Simulation summary

HSE06 + spin-orbit coupling gives electrons in SrCa2As2 (space group P-3m1) a Seebeck coefficient at 600 K (doping 1e+18 per cm³) of -643 μV/K, a Seebeck coefficient at 600 K (doping 1e+19 per cm³) of -446 μV/K, a Seebeck coefficient at 600 K (doping 1e+20 per cm³) of -253 μV/K and a Seebeck coefficient at 600 K (doping 1e+21 per cm³) of -100 μV/K.
PBE0 gives a Si vacancy defect complexed with F on the O site in Si₂N₂O (space group Cmc2₁, no. 36) (remark: the host may rearrange around F_O–v_Si(+1); v_Si can rearrange into a lower defect) a binding energy (positive if they attract) (F_O(+1) + v_Si(0) → F_O–v_Si(+1)) of 3.47 eV.
r²SCAN gives AlPdNb (space group I4mm, no. 107) a resistivity from phonons at 300 K (in the basal plane) of 11.70 μΩ cm, a resistivity from phonons at 300 K (along c) of 14.63 μΩ cm, an electron-phonon coupling constant λ of 0.191 and an electrons' mean free path at 300 K of 15.94 nm.
r²SCAN gives Sc3PdC4 (space group Immm) a resistivity times mean free path along worst axis of 46.5 ×10⁻¹⁶ Ω m².
r2SCAN+rVV10 gives amorphous B₃₉N₂₆H₃₅ (at.%, ρ = 2.630 g/cm³) (remark: a learned potential made the glass; the glass is under strong stress) a pressure of 33.0 GPa.
r2SCAN+rVV10 predicts that Ta₃Te₂ (space group I4/mmm, no. 139) has a bulk modulus of 69 GPa.
r2SCAN+rVV10 gives Bi₂GaIn₂ (space group Ibam, no. 72) a colour CIELAB (L*) of 93, a colour CIELAB (a*) of 0.00, a colour CIELAB (b*) of 0.00 and a colour CIELAB (C*) of 0.00.
r2SCAN and r2SCAN+rVV10 predicts that LiAsF6·3H2O (space group P63mc) (remark: signs depend on the cell's orientation) has an ions' part of the Pockels coefficient (r33) of -1.54 pm/V, an ions' part of the Pockels coefficient (r13) of 0.43 pm/V and an ions' part of the Pockels coefficient (r51) of -0.34 pm/V.
the learned potential PET-MAD, at its own relaxed structure and not DFT's predicts that La₂Sr₃As₄ (space group Pnma, no. 62) has a volume in a learned potential, at its own relaxed structure of 29.48 Å³ per atom, a formation energy in a learned potential, at its own relaxed structures of -1.520 eV per atom and an energy above rivals in a learned potential, at its own relaxed structures of 58 meV per atom.
r²SCAN predicts that In₅Pt₃Cs₉ (space group P-6m2, no. 187) (wavelength: 633, thickness: 10) has a contrast of the reflectance between polarisations at 633 nm of 5 points, a mean absorption of a small sphere in water from 400 to 700 nm of 38.4 μm² per μm³, a mean absorption of a small sphere in water from 700 to 1350 nm of 18.3 μm² per μm³ and a mean ε2 of the transitions between bands from 800 to 2500 nm of 5.4.
LDA predicts that a neutral Br vacancy (next to 2 Ge and 1 Pb) in a sheet of PbGe2Br6 (27-atom cell) (remark: doubtful) has a net spin moment of the cell of 0.492 μB and a largest spin moment on one atom of 0.052 μB.
r2SCAN+rVV10 with HSE06 band edges gives interstitial Sn in Ca5Sn2As6 (space group Pbam) a zero phonon line (hole capture at charge +1) of 0.40 eV and a relaxation energy (hole capture at charge +1) of 0.62 eV.
r²SCAN predicts that FeMnTi₂ (space group Fm-3m, no. 225) (remark: doubtful) has a magnetic moment of 0.14 μB per atom.
r²SCAN gives Pd₂YBaP₂ (space group P-3m1, no. 164) a reflectance (450 nm) of 29 %, a reflectance (550 nm) of 48 %, a reflectance (633 nm) of 49 % and a reflectance (650 nm) of 48 %.
r2SCAN+rVV10 with HSE06 band edges predicts that ferroelectric orthorhombic hafnium oxide (110) covered by tetragonal InGaP₂(100) [zincblende (110)] has a valence offset (film less substrate) of 3.25 eV and a conduction offset (film less substrate) of -1.01 eV.
r2SCAN with HSE06 band edges predicts that N on the O site in Cd₃O₂S (space group Cc, no. 9) (site 4a at 0.41 0.26 0.64, in the growth that favours it most) (remark: further charges may be stable) has a formation energy with Fermi level in mid gap of 2.94 eV.
r2SCAN+U gives In₂MnF₄ (space group I4/mmm, no. 139) an electron mass (in the ab plane) of 0.50 m_e and an electron mass (along c) of 0.65 m_e.
r²SCAN gives HfNbRh6 (space group P-6m2) a mean Bader charge (Hf) of 1.78 e, a mean Bader charge (Nb) of 1.48 e and a mean Bader charge (Rh) of -0.54 e.
GGA-PBEsol predicts that Ca2SnPbAsP (space group Pm) (2 + 2 superlattice) has a density of states within about 0.4 eV of the Fermi level of 0.235 states/eV per atom, a shear modulus (Hill average) of 25.24 GPa, a Young's modulus (Hill average) of 63.95 GPa, a Poisson's ratio (Hill average) of 0.267, a longitudinal speed of sound in a polycrystal of 3.850 km/s and a transverse speed of sound in a polycrystal of 2.170 km/s.
r²SCAN predicts that InCu₆Mg (space group Amm2, no. 38) has a unscreened plasma energy of free electrons of 7.27 eV, a least unscreened plasma energy over polarisations of 6.48 eV, a lowest plasmon of 12.04 eV, a plasmonic quality −ε1/ε2 at 633 nm of 3.0, a sunlight absorbed by an opaque piece of 21 % and a daylight through a 10 nm film of 46 %.
r²SCAN gives ordered Mg₀.₅Cd₀.₅GeP₂ (space group I-4, no. 82) (remark: signs depend on the cell's orientation) a Pockels coefficient (r63) of -3.45 pm/V, a Pockels coefficient (r41) of -3.44 pm/V, a Pockels coefficient (r13) of -0.16 pm/V and a Pockels coefficient (r51) of -0.15 pm/V.
a learned potential, Reuss's bound at 300 K, on a structure that the potential relaxed and DFT didn't gives Zr₂CuN₃ (space group R-3m, no. 166) a Reuss bulk modulus at 300 K by a learned potential of 196.2 GPa.
r²SCAN gives AlY₅S₄ (space group I4/m, no. 87) a plasma frequency along a of 3.45 eV, a plasma frequency along b of 3.45 eV and a plasma frequency along c of 4.28 eV.
r²SCAN gives LaPd2Cu3 (space group Cmmm) an interband ε2 (0.5 eV) of 51, an interband ε2 (0.75 eV) of 53, an interband ε2 (1 eV) of 26, an interband ε2 (1.25 eV) of 24, an interband ε2 (1.5 eV) of 24 and an interband ε2 (2 eV) of 23.